compound; space group; case; functional; result
NaYbFeO3; C2/m, #12; -; r2SCAN+U; electronic density of states at the Fermi level N(EF) 0.35 per eV per atom
SnV2O6; P-31m; (0001) surface; r²SCAN; work function Φ 5.03 eV